Within DFT-PBE, Hf2Ga7 in P4/mmm, No. 123 is found to have a density of 8.80 g/cm³, an energy above competing phases of 28 meV/atom, a cohesive energy of 3.77 eV/atom and a states at Fermi level of 0.36 per eV per atom.
Within r2SCAN+rVV10, Pt5Au in P4/mmm, No. 123 is found to have a density of 21.00 g/cm³, an energy above competing phases of 28 meV/atom and a cohesive energy of 5.71 eV/atom.
Within DFT-r2SCAN, SmHgIn6 in P4/mmm is found to have a density of 8.46 g/cm³ and a states at Fermi level of 0.391 per eV per atom.
Within DFT-r2SCAN, LiOsAs in P4/nmm, No. 129 is found to have a density of 9.12 g/cm³, an energy above competing phases of 140 meV/atom, a cohesive energy of 4.51 eV/atom and a states at Fermi level of 0.31 per eV per atom.
BaCrH3 in Pm-3m, No. 221 was studied in r2SCAN+rVV10, where its density equals 4.78 g/cm³, its energy above competing phases equals 144 meV/atom, its cohesive energy equals 2.92 eV/atom and its states at Fermi level equals 0.19 per eV per atom.
Within DFT-PBE, Fe2WO6 in I41/amd is found to have a density of 4.00 g/cm³, an energy above competing phases of 1229 meV/atom, a cohesive energy of 4.55 eV/atom and a states at Fermi level of 0.30 per eV per atom.
Within DFT-PBE, ErRh3B2 in P6/mmm is found to have a density of 10.47 g/cm³, an energy above competing phases of 0 meV/atom and a states at Fermi level of 0.38 per eV per atom.
CdS in P63/mmc was studied in DFT-PBE, where its density equals 5.69 g/cm³, its energy above competing phases equals 177 meV/atom and its cohesive energy equals 2.38 eV/atom. As measured, CdS (phase not stated) has a cohesive energy of 132 kcal/mol (four-coordinate structure). As measured, CdS (wurtzite, zincblende) has a density of 4.82 g/cm³ (300 K).
Within DFT-r2SCAN, YbNiH3 in Pm-3m, No. 221 is found to have a density of 9.20 g/cm³, an energy above competing phases of 13 meV/atom, a cohesive energy of 3.28 eV/atom and a states at Fermi level of 0.43 per eV per atom.
Within DFT-r2SCAN, YNi3Ga2 in P6/mmm, No. 191 is found to have a density of 7.65 g/cm³, an energy above competing phases of 9 meV/atom, a cohesive energy of 4.52 eV/atom and a states at Fermi level of 0.50 per eV per atom.
Ni2SbTe2 in Amm2 was studied in DFT-r2SCAN, where its density equals 7.72 g/cm³, its energy above competing phases equals 40 meV/atom, its cohesive energy equals 3.50 eV/atom and its states at Fermi level equals 0.55 per eV per atom.
Ti7Nb2 in P-62m, No. 189 was studied in DFT-r2SCAN, where its density equals 5.55 g/cm³ and its cohesive energy equals 5.03 eV/atom.
hcp osmium was studied in DFT-PBEsol, where its density equals 22.75 g/cm³, its mean distance to the nearest neighbour equals 2.669 Å, its lattice constant a equals 2.728 Å, its lattice constant c equals 4.310 Å and its mean distance from the Os site to its 12 nearest neighbours equals 2.698 Å. Experimentally, Os (P63/mmc) has a density of 22.57 g/cm³ (hcp, 293 K) and a = 2.74, c = 4.33 Å (hexagonal).
Ca3La3Sb4 in P4/nmm, No. 129 was studied in DFT-r2SCAN, where its density equals 5.11 g/cm³, its cohesive energy equals 4.07 eV/atom and its states at Fermi level equals 0.249 per eV per atom.
MgPt2Te6 in P-3m1, No. 164 was studied in rev-vdW-DF2, where its density equals 8.39 g/cm³, its energy above competing phases equals 62 meV/atom and its states at Fermi level equals 0.50 per eV per atom.
Within r2SCAN+rVV10, Rb2HgTe2 in Ibam, No. 72 is found to have a density of 4.67 g/cm³ and a cohesive energy of 2.32 eV/atom.
Ir3Ge7 in Im-3m, No. 229 was studied in DFT-r2SCAN, where its density equals 10.93 g/cm³, its energy above competing phases equals 10 meV/atom, its cohesive energy equals 5.08 eV/atom and its states at Fermi level equals 0.07 per eV per atom.
Within DFT-PBE, T1-phase NaNbO3 in Cmcm is found to have a density of 4.49 g/cm³, an energy above competing phases of 24 meV/atom and a cohesive energy of 5.98 eV/atom. Measurements on NaNbO3 (orthorhombic, Pbcm) find a density of 4.55 g/cm³.
Within DFT-r2SCAN, Ga6S7 in P3m1, No. 156 is found to have a density of 3.74 g/cm³ and a cohesive energy of 3.66 eV/atom.
Ba2Pd3Si5 in Ibam, No. 72 was studied in DFT-r2SCAN, where its density equals 6.14 g/cm³, its cohesive energy equals 4.56 eV/atom and its states at Fermi level equals 0.40 per eV per atom.
Within r2SCAN+rVV10, Cs2NiSe6 in C2/m, No. 12 is found to have a density of 4.76 g/cm³, an energy above competing phases of 122 meV/atom and a cohesive energy of 3.09 eV/atom.
Within DFT-r2SCAN, MnAlSi in Fdd2, No. 43 is found to have a density of 4.93 g/cm³, an energy above competing phases of 61 meV/atom and a cohesive energy of 4.09 eV/atom.
B2 LaMg was studied in DFT-r2SCAN, where its density equals 4.30 g/cm³, its energy above competing phases equals -8 meV/atom and its cohesive energy equals 2.95 eV/atom.
Ra2CrNbO6 in Fm-3m, No. 225 was studied in r2SCAN+U, where its density equals 8.44 g/cm³.